r2SCAN+U+rVV10 predicts that Na6TiBr8 (space group R-3m) has an ab-plane effective electron mass of 8.8 mₑ and an electron effective mass along the c axis of 27 mₑ.